1. cubic perovskite CsSnF3: r2SCAN formation energy -2.58 eV per atom
2. AlTiTaN4 (P4_122, No. 91): r2SCAN formation energy -1.33 eV per atom
3. Ba3CrO6 (Cmc2_1, No. 36): r2SCAN formation energy -2.64 eV per atom
4. BaZnF4 (Cmc2_1, No. 36): r²SCAN+rVV10 formation energy -3.45 eV per atom
5. K4PbPu3O12 (R-3, No. 148): r²SCAN+U formation energy -2.39 eV per atom
6. Hf2Ni3Cu4 (C2/m, No. 12): HSE06 (remark: doubtful: it includes the strain energy of another functional's geometry) formation energy -0.24 eV per atom
7. Si2SO3 (P1, No. 1), P1 order with 42% unlike pairs: HSE06 formation energy -2.33 eV per atom
8. Na2Ag2Br3I (C2, No. 5): LDA (remark: doubtful: it includes the strain energy of another functional's geometry) formation energy -1.00 eV per atom
9. CaRu2O6 (P-31m, No. 162): r2SCAN formation energy -1.66 eV per atom
10. Na2MoF6 (P42/mnm): r²SCAN+U formation energy -2.93 eV per atom
11. LaMgGa6 (Pmm2, No. 25): r2SCAN formation energy -0.27 eV per atom
12. GdVO4 (I41/amd): r2SCAN formation energy -3.25 eV per atom
13. CaMg3O12 (C2): PBEsol+D3(BJ) (remark: doubtful: it includes the strain energy of another functional's geometry) formation energy -1.40 eV per atom
14. Rb2VMnF6 (Fm-3m, No. 225): PBEsol formation energy -2.57 eV per atom
15. CsGdZnTe3 (Cmcm): r2SCAN formation energy -1.30 eV per atom
16. YTa3O9 (P2_1/m, No. 11): r2SCAN formation energy -3.31 eV per atom
17. RbSi (P3m1, No. 156): PET-MAD-S 1.6 (machine-learned potential) (remark: doubtful: it includes the strain energy of another functional's geometry) formation energy 0.07 eV per atom
18. BiGa3Se6 (Pm, No. 6): HSE06+D3(BJ) formation energy -0.53 eV per atom
19. SbI2Cl (P-1, No. 2): r²SCANh formation energy -0.59 eV per atom
20. La3CuO5 (C2/m, No. 12): r2SCAN formation energy -3.13 eV per atom
21. rutile ZnF2 (P42/mnm): r²SCANh formation energy -2.65 eV per atom [experiment: formation enthalpy -764.4 kJ/mol, or -2.641 eV/atom (298 K, fluorine bomb calorimetry)]
22. InTe2 (C2/m, No. 12): r²SCAN+rVV10 formation energy -0.27 eV per atom
23. orthorhombic CHN (Imm2, No. 44): PET-MAD-S 1.6+D3(BJ) (machine-learned potential) formation energy 0.31 eV per atom
24. CoNiCuGe2 (P3m1, No. 156): r2SCAN formation energy 0.05 eV per atom
25. HgAt2 (P4_2/nmc, No. 137): optB86b-vdW formation energy -0.34 eV per atom
26. MgS (P6_3mc, No. 186): r2SCAN formation energy -1.65 eV per atom [experiment: MgS (Fm-3m): formation enthalpy -1.793 eV/atom (298.15 K)]
27. Cu2Fe3PdO8 (R-3m, No. 166): r²SCAN+U formation energy -1.17 eV per atom
28. ReIr7 (P4/mmm): r2SCAN formation energy -0.07 eV per atom
29. W4CrFePtCu (P-1, No. 2): r2SCAN formation energy -0.03 eV per atom
30. Ca3BrCl5 (Amm2, No. 38): HSE06 (remark: doubtful: it includes the strain energy of another functional's geometry) formation energy -2.42 eV per atom
31. ZnGeAs2 (R3m, No. 160): r2SCAN formation energy -0.16 eV per atom [experiment: ZnGeAs2 (I-42d): formation enthalpy -73.2 kJ/mol]
32. Ca5Zr3F22 (P21212): r2SCAN formation energy -4.18 eV per atom